{"formula": "ThVO4Cl", "sg": "C2/m", "xc": "r²SCAN", "EFG Vzz (Th) [×10²¹ V/m²]": 9.07, "quadrupole asymmetry parameter for thorium": 0.82, "magnitude of the Th quadrupole coupling constant [MHz]": 682, "Th NQR frequency ν_NQR (highest line) [MHz]": 186, "EFG Vzz (V) [×10²¹ V/m²]": 5.30, "quadrupole asymmetry parameter for vanadium": 0.14}
{"formula": "Pb2SBr2", "sg": "Cmcm, No. 63", "xc": "r2SCAN+rVV10", "EFG Vzz (S) [×10²¹ V/m²]": 2.96, "quadrupole asymmetry parameter for sulfur": 0.68, "magnitude of the S quadrupole coupling constant [MHz]": 4.96, "S NQR frequency ν_NQR (highest line) [MHz]": 2.67, "EFG Vzz (Br) [×10²¹ V/m²]": -7.40, "quadrupole asymmetry parameter for bromine": 0.69}
{"formula": "EuIrIn4", "sg": "Cmcm", "xc": "r²SCAN", "EFG Vzz (Eu) [×10²¹ V/m²]": 10.5, "quadrupole asymmetry parameter for europium": 0.11, "magnitude of the Eu quadrupole coupling constant [MHz]": 230, "Eu NQR frequency ν_NQR (highest line) [MHz]": 68.7}
{"formula": "NiSr8Ba2", "sg": "P-1, No. 2", "xc": "r²SCAN", "EFG Vzz (Ba) [×10²¹ V/m²]": 2.41, "quadrupole asymmetry parameter for barium": 0.37, "magnitude of the Ba quadrupole coupling constant [MHz]": 13.7, "Ba NQR frequency ν_NQR (highest line) [MHz]": 7.03, "EFG Vzz (Ni) [×10²¹ V/m²]": -0.63, "quadrupole asymmetry parameter for nickel": 0.31}
{"formula": "Ba2Au5Ge", "sg": "Imm2", "xc": "r²SCAN", "EFG Vzz (Ge) [×10²¹ V/m²]": -2.61, "quadrupole asymmetry parameter for germanium": 0.92, "magnitude of the Ge quadrupole coupling constant [MHz]": 12.4, "Ge NQR frequency ν_NQR (highest line) [MHz]": 1.92}
{"formula": "AuPd6Ba2P", "sg": "C2/m, No. 12", "xc": "r²SCAN", "EFG Vzz (Ba) [×10²¹ V/m²]": 1.56, "magnitude of the Ba quadrupole coupling constant [MHz]": 8.91, "Ba NQR frequency ν_NQR (highest line) [MHz]": 4.49, "EFG Vzz (P) [×10²¹ V/m²]": -4.72, "quadrupole asymmetry parameter for phosphorus": 0.39}
{"formula": "LaC2BrO6", "sg": "C2/c, No. 15", "xc": "r²SCAN", "EFG Vzz (La) [×10²¹ V/m²]": -14.6, "quadrupole asymmetry parameter for lanthanum": 0.30, "magnitude of the La quadrupole coupling constant [MHz]": 72.7, "La NQR frequency ν_NQR (highest line) [MHz]": 15.4, "EFG Vzz (C) [×10²¹ V/m²]": 2.67, "quadrupole asymmetry parameter for carbon": 0.39}
{"formula": "Mg3Rb2I8", "sg": "C2/m, No. 12", "xc": "r2SCAN+rVV10", "EFG Vzz (Rb) [×10²¹ V/m²]": -3.62, "quadrupole asymmetry parameter for rubidium": 0.09, "magnitude of the Rb quadrupole coupling constant [MHz]": 11.7, "Rb NQR frequency ν_NQR (highest line) [MHz]": 5.84}